Simulation summary

Task: estimate the a fit to the RPA's screening (on r2SCAN's bands) result for Bi4S9Sb2 (No. 15).
Answer: screening parameter μ 1.17 Å⁻¹